First-principles data

Crystal  System  Functional  Magnetic moment [μB/atom]
BaCa3Pd  film, in (10-10) orientation,, about 14 Å thick (on the ordered crystal's own axes), with Eu for the outermost Ba  HSE06  0.80